First-principles data

crystal, space group, theory, result
tetragonal Al4Sr, "I4/mmm, #139", DFT-PBEsol, unit cell volume 217.6 Å³; number of formula units Z 2; volume per atom 21.76 Å³
CdI2-type ZrTe2, -, r²SCAN+rVV10, unit cell volume 92.73 Å³; number of formula units Z 1
Ni8B3C, P422, DFT-HSE06, unit cell volume 101.5 Å³; number of formula units Z 1
orthorhombic KRb2P, "Cmcm, #63", DFT-PBEsol, unit cell volume (16 atoms) 596.3 Å³
monoclinic LiVHAs2O8, "Pc, #7", r²SCAN+U, unit cell volume 295.1 Å³; number of atoms in the cell 26; volume per atom 11.35 Å³
cubic LuRb3F6, "Ia-3, #206", r²SCAN+rVV10, unit cell volume (80 atoms) 1728 Å³
cubic NiMo3, "Pm-3n, #223", DFT (LDA), unit cell volume (Z = 2) 110.9 Å³
trigonal Hg3SSe2, "P3m1, #156", SCAN, unit cell volume 167.8 Å³; number of formula units Z 1; volume per atom 27.97 Å³
orthorhombic MnK2Te2, "Ibam, #72", r²SCAN+rVV10, unit cell volume (Z = 4) 709.0 Å³
TaMo2O6, P42nm, r²SCAN+U, unit cell volume (18 atoms) 213.1 Å³
beta1-AlCu3, "Fm-3m, #225", DFT-PBEsol, unit cell volume (Z = 4) 191.4 Å³; volume per atom 11.96 Å³
monoclinic WY2O6, -, DFT-r2SCAN, unit cell volume 447.8 Å³; number of formula units Z 4
rhombohedral CrF3, "R-3c, #167", revPBE, unit cell volume (hexagonal axes) 318.2 Å³; number of formula units Z 6
tetragonal Ga2Pt2Ca, "I4/mmm, #139", DFT-r2SCAN, unit cell volume 183.8 Å³; number of atoms in the cell 10; volume per atom 18.38 Å³
trigonal Pb2SnPd9, "P-3m1, #164", DFT-r2SCAN, unit cell volume 200.0 Å³; number of formula units Z 1; volume per atom 16.67 Å³
Mg8S6SeTe, Cm, DFT-PBE, unit cell volume 809.7 Å³; number of atoms in the cell 32; volume per atom 25.30 Å³